Pd3Pt5 (P4/mmm)
functional: r²SCAN
Pd 4d electron count per atom (filled states): 9.2
palladium 4d band centre (filled states only, Fermi level at zero): -2.82 eV
Pt 5d electron count per atom (filled states): 8.9
platinum 5d band centre (filled states only, Fermi level at zero): -3.24 eV

C7H5Br2NO2 (P-1)
functional: r2SCAN+rVV10
C 2p electron count per atom (filled states): 2.7
centre of gravity of the occupied C 2p states with respect to the top of the valence band: -5.49 eV
H 1s electron count per atom (filled states): 0.6
centre of gravity of the occupied H 1s states with respect to the top of the valence band: -7.05 eV
O 2p electron count per atom (filled states): 4.6
centre of gravity of the occupied O 2p states with respect to the top of the valence band: -5.40 eV

Pb2HoAl3O8 (Pn-3m)
functional: r²SCAN
Pb 6s electron count per atom (filled states): 1.8
centre of gravity of the occupied Pb 6s states with respect to the top of the valence band: -5.40 eV
Pb 6p electron count per atom (filled states): 0.9
centre of gravity of the occupied Pb 6p states with respect to the top of the valence band: -2.31 eV
Ho 5d electron count per atom (filled states): 1.1
centre of gravity of the occupied Ho 5d states with respect to the top of the valence band: -2.41 eV

Mg14CuSn (P-6m2)
functional: r²SCAN
Cu 3d electron count per atom (filled states): 9.9
copper 3d band centre (filled states only, Fermi level at zero): -2.84 eV
Sn 5s electron count per atom (filled states): 1.9
tin 5s band centre (filled states only, Fermi level at zero): -7.57 eV
Sn 5p electron count per atom (filled states): 4.2
tin 5p band centre (filled states only, Fermi level at zero): -3.03 eV

TiMnRuSb (titanium manganese ruthenium antimonide) (F-43m, cubic)
functional: r²SCAN
Ti 3d electron count per atom (filled states): 2.9
centre of gravity of the occupied Ti 3d states with respect to the top of the valence band: -2.64 eV
Mn 3d electron count per atom (filled states): 6.2
centre of gravity of the occupied Mn 3d states with respect to the top of the valence band: -1.53 eV
Ru 4d electron count per atom (filled states): 7.6
centre of gravity of the occupied Ru 4d states with respect to the top of the valence band: -3.19 eV

La5RuZn2 intermetallic (Pbam, orthorhombic)
functional: r²SCAN
La 5d electron count per atom (filled states): 2.4
lanthanum 5d band centre (filled states only, Fermi level at zero): -1.36 eV
La 4f electron count per atom (filled states): 0.2
lanthanum 4f band centre (filled states only, Fermi level at zero): -1.25 eV
Ru 4d electron count per atom (filled states): 7.3
ruthenium 4d band centre (filled states only, Fermi level at zero): -2.18 eV

Y5Co2Pd intermetallic (I4/mcm, tetragonal)
functional: r²SCAN
Y 4d electron count per atom (filled states): 2.1
yttrium 4d band centre (filled states only, Fermi level at zero): -1.72 eV
Co 3d electron count per atom (filled states): 7.9
cobalt 3d band centre (filled states only, Fermi level at zero): -1.92 eV
Pd 4d electron count per atom (filled states): 9.3
palladium 4d band centre (filled states only, Fermi level at zero): -3.40 eV

Bi2CuF11 (P-1)
functional: r2SCAN+U
F 2p electron count per atom (filled states): 5.6
centre of gravity of the occupied F 2p states with respect to the top of the valence band: -3.01 eV

CdO7Rb4Si2 (P-1, triclinic)
functional: r²SCAN
O 2p electron count per atom (filled states): 5.2
centre of gravity of the occupied O 2p states with respect to the top of the valence band: -2.21 eV

Tl3PuF7 (thallium plutonium fluoride) (Cm, monoclinic)
functional: r2SCAN+U
Tl 6s electron count per atom (filled states): 1.8
centre of gravity of the occupied Tl 6s states with respect to the top of the valence band: -2.11 eV
Tl 6p electron count per atom (filled states): 0.4
centre of gravity of the occupied Tl 6p states with respect to the top of the valence band: -3.05 eV
Pu 6d electron count per atom (filled states): 1.2
centre of gravity of the occupied Pu 6d states with respect to the top of the valence band: -3.96 eV

SrPt2SnGe (strontium platinum tin germanide) (P4/nmm, tetragonal)
functional: r²SCAN
Pt 5d electron count per atom (filled states): 9.1
platinum 5d band centre (filled states only, Fermi level at zero): -3.59 eV
Sn 5s electron count per atom (filled states): 1.5
tin 5s band centre (filled states only, Fermi level at zero): -7.80 eV
Sn 5p electron count per atom (filled states): 2.9
tin 5p band centre (filled states only, Fermi level at zero): -3.49 eV

NaO9P3Pb (P-1, triclinic)
functional: r²SCAN
O 2p electron count per atom (filled states): 5.0
centre of gravity of the occupied O 2p states with respect to the top of the valence band: -3.08 eV

Ca2Ni3AgSb4 (calcium nickel silver antimonide) (P-4m2, tetragonal)
functional: r²SCAN
Ni 3d electron count per atom (filled states): 9.0
nickel 3d band centre (filled states only, Fermi level at zero): -1.82 eV
Ag 4d electron count per atom (filled states): 9.8
silver 4d band centre (filled states only, Fermi level at zero): -5.50 eV
Sb 5s electron count per atom (filled states): 1.7
antimony 5s band centre (filled states only, Fermi level at zero): -9.85 eV

AsGe2Ni8 (Immm, orthorhombic)
functional: r²SCAN
Ni 3d electron count per atom (filled states): 8.9
nickel 3d band centre (filled states only, Fermi level at zero): -2.02 eV
Ge 4s electron count per atom (filled states): 1.4
germanium 4s band centre (filled states only, Fermi level at zero): -10.20 eV
Ge 4p electron count per atom (filled states): 3.2
germanium 4p band centre (filled states only, Fermi level at zero): -4.72 eV

Ca8Bi5As (I-4)
functional: r2SCAN+rVV10
Bi 6s electron count per atom (filled states): 1.8
bismuth 6s band centre (filled states only, Fermi level at zero): -10.03 eV
Bi 6p electron count per atom (filled states): 4.7
bismuth 6p band centre (filled states only, Fermi level at zero): -1.40 eV
As 4s electron count per atom (filled states): 1.8
arsenic 4s band centre (filled states only, Fermi level at zero): -9.58 eV

BaRu3Sn6 (Cmcm)
functional: r²SCAN
Ba 5p electron count per atom (filled states): 6.0
barium 5p band centre (filled states only, Fermi level at zero): -13.93 eV
Ru 4d electron count per atom (filled states): 7.6
ruthenium 4d band centre (filled states only, Fermi level at zero): -2.18 eV
Sn 5s electron count per atom (filled states): 1.5
tin 5s band centre (filled states only, Fermi level at zero): -7.31 eV